First-principles data

BaBi2 [#63] / a learned potential / relative energy of the lowest competing CSP structure (this crystal = 0, both MLIP-relaxed): -18 meV per atom